DFT results

At the r2SCAN level, the samarium palladium antimonide SmPdSb2 (No. 129) (remark: 4f levels left out) shows a ΔE_hull of 37 meV per atom, a N(EF) of 0.59 per eV per atom, a bare electronic specific heat coefficient γ of 5.52 mJ/(mol K²), a D_calc of 8.57 g/cm³ and a formation enthalpy with spin-orbit coupling of -0.917 eV/atom. At the r2SCAN level, Y6Ag3Al intermetallic (No. 11) shows a ΔE_hull of 54 meV per atom, a cohesive energy of 3.93 eV/atom, a N(EF) of 0.72 per eV per atom, a bare electronic specific heat coefficient γ of 16.9 mJ/(mol K²) and a D_calc of 5.64 g/cm³. According to r2SCAN, ScTaFe2 intermetallic (No. 225) has a ΔE_hull of 133 meV per atom, a cohesive energy of 5.32 eV/atom, a N(EF) of 0.36 per eV per atom, a bare electronic specific heat coefficient γ of 3.44 mJ/(mol K²), a D_calc of 9.71 g/cm³ and a formation enthalpy with spin-orbit coupling of 0.002 eV/atom. At the r2SCAN level, SrPdIn3 intermetallic (No. 62) shows a ΔE_hull of 27 meV per atom, a cohesive energy of 3.21 eV/atom, a N(EF) of 0.37 per eV per atom, a bare electronic specific heat coefficient γ of 4.40 mJ/(mol K²) and a D_calc of 7.15 g/cm³. At the r2SCAN level, Mn3Fe (Amm2) shows a ΔE_hull of 150 meV per atom, a cohesive energy of 3.44 eV/atom, a N(EF) of 0.96 per eV per atom, a bare electronic specific heat coefficient γ of 9.04 mJ/(mol K²) and a D_calc of 6.89 g/cm³. According to r2SCAN, ScRh2Si2 (I4/mmm) has a ΔE_hull of 0.0 meV per atom, a cohesive energy of 5.94 eV/atom, a N(EF) of 0.41 per eV per atom, a bare electronic specific heat coefficient γ of 4.85 mJ/(mol K²) and a D_calc of 6.62 g/cm³. At the r2SCAN level, BaPd4Ga6 intermetallic (No. 187) shows a ΔE_hull of 56 meV per atom, a cohesive energy of 3.81 eV/atom, a N(EF) of 0.31 per eV per atom, a bare electronic specific heat coefficient γ of 8.0 mJ/(mol K²) and a D_calc of 8.28 g/cm³. At the r2SCAN level, SrCuZn3 intermetallic (No. 63) shows a ΔE_hull of 43 meV per atom, a cohesive energy of 2.20 eV/atom, a N(EF) of 0.52 per eV per atom, a bare electronic specific heat coefficient γ of 6.15 mJ/(mol K²) and a D_calc of 5.94 g/cm³. At the r2SCAN level, YPd3Au2 intermetallic (No. 65) shows a ΔE_hull of 0.0 meV per atom, a cohesive energy of 4.53 eV/atom, a N(EF) of 0.29 per eV per atom, a bare electronic specific heat coefficient γ of 4.08 mJ/(mol K²), a D_calc of 12.81 g/cm³ and a formation enthalpy with spin-orbit coupling of -0.649 eV/atom. According to r2SCAN, In2Zr2TiS6 (C2/m) has a ΔE_hull of 43 meV per atom, a cohesive energy of 4.88 eV/atom, a N(EF) of 0.23 per eV per atom, a bare electronic specific heat coefficient γ of 6.1 mJ/(mol K²) and a D_calc of 4.22 g/cm³. At the r2SCAN level, YCu6Si2 (P4/mmm) shows a ΔE_hull of 40 meV per atom, a cohesive energy of 4.40 eV/atom, a N(EF) of 0.33 per eV per atom, a bare electronic specific heat coefficient γ of 6.93 mJ/(mol K²) and a D_calc of 7.04 g/cm³. At the r2SCAN level, Mg5Hf intermetallic (No. 123) shows a ΔE_hull of 52 meV per atom, a cohesive energy of 2.44 eV/atom, a N(EF) of 0.41 per eV per atom, a bare electronic specific heat coefficient γ of 5.76 mJ/(mol K²), a D_calc of 3.77 g/cm³ and a formation enthalpy with spin-orbit coupling of 0.050 eV/atom. According to r2SCAN, Mg5Ag4Zn (P4/mmm) has a ΔE_hull of 12 meV per atom, a cohesive energy of 2.34 eV/atom, a N(EF) of 0.26 per eV per atom, a bare electronic specific heat coefficient γ of 6.2 mJ/(mol K²) and a D_calc of 5.74 g/cm³. At the r2SCAN level, the cerium praseodymium neodymium nitride Ce3PrNd2N6 (No. 12) shows a ΔE_hull of 0.0 meV per atom, a N(EF) of 0.52 per eV per atom, a bare electronic specific heat coefficient γ of 14.6 mJ/(mol K²), a D_calc of 7.74 g/cm³ and a net moment μ_net not counting the 4f electrons of Pr and Nd of 0.00 μB per formula unit. According to r2SCAN, the calcium magnesium silver nitride Ca2MgAgN (No. 123) has a ΔE_hull of 89 meV per atom, a cohesive energy of 3.26 eV/atom, a N(EF) of 0.44 per eV per atom, a bare electronic specific heat coefficient γ of 5.20 mJ/(mol K²) and a D_calc of 3.68 g/cm³. At the r2SCAN level, SrAg2RhF8 (P2/m) shows a ΔE_hull of 34 meV per atom, a cohesive energy of 3.85 eV/atom, a N(EF) of 0.36 per eV per atom, a bare electronic specific heat coefficient γ of 10.3 mJ/(mol K²) and a D_calc of 5.44 g/cm³. According to r2SCAN, Ge2SbSc5 (No. 140) has a ΔE_hull of 51 meV per atom, a cohesive energy of 4.70 eV/atom, a N(EF) of 0.67 per eV per atom, a bare electronic specific heat coefficient γ of 12.56 mJ/(mol K²), a D_calc of 4.81 g/cm³ and a formation enthalpy with spin-orbit coupling of -0.890 eV/atom. According to r2SCAN+U+rVV10, the thallium cobalt chloride Tl3Co2Cl8 (No. 12) has a ΔE_hull of 105 meV per atom, a N(EF) of 0.37 per eV per atom, a bare electronic specific heat coefficient γ of 11.4 mJ/(mol K²), a D_calc of 4.69 g/cm³ and a formation enthalpy with spin-orbit coupling of -0.941 eV/atom. At the r2SCAN level, AsB2Ca3Pd9 (No. 164) shows a ΔE_hull of 54 meV per atom, a cohesive energy of 4.53 eV/atom, a N(EF) of 0.18 per eV per atom, a bare electronic specific heat coefficient γ of 6.3 mJ/(mol K²) and a D_calc of 7.62 g/cm³. According to r2SCAN, TiAu2 intermetallic (No. 139) has a ΔE_hull of 0.0 meV per atom, a cohesive energy of 4.33 eV/atom, a N(EF) of 0.41 per eV per atom, a bare electronic specific heat coefficient γ of 2.94 mJ/(mol K²), a D_calc of 14.5 g/cm³ and a formation enthalpy with spin-orbit coupling of -0.516 eV/atom. According to r2SCAN, BaSrZn intermetallic (No. 107) has a ΔE_hull of 4 meV per atom, a cohesive energy of 1.91 eV/atom, a N(EF) of 0.71 per eV per atom, a bare electronic specific heat coefficient γ of 5.04 mJ/(mol K²) and a D_calc of 3.95 g/cm³. According to r2SCAN, Ca2Au3Ga4Al intermetallic (No. 115) has a ΔE_hull of 21 meV per atom, a cohesive energy of 3.53 eV/atom, a N(EF) of 0.39 per eV per atom, a bare electronic specific heat coefficient γ of 9.2 mJ/(mol K²), a D_calc of 8.16 g/cm³ and a formation enthalpy with spin-orbit coupling of -0.606 eV/atom. At the r2SCAN level, Ni3RhGa4 intermetallic (No. 146) shows a ΔE_hull of 37 meV per atom, a cohesive energy of 4.29 eV/atom, a N(EF) of 0.57 per eV per atom, a bare electronic specific heat coefficient γ of 10.80 mJ/(mol K²) and a D_calc of 9.07 g/cm³. According to r2SCAN, the plutonium technetium arsenide PuTc4As2 (No. 65) has a ΔE_hull of 0.0 meV per atom, a cohesive energy of 5.38 eV/atom, a N(EF) of 0.26 per eV per atom, a bare electronic specific heat coefficient γ of 4.34 mJ/(mol K²), a D_calc of 10.96 g/cm³ and a formation enthalpy with spin-orbit coupling of -0.508 eV/atom.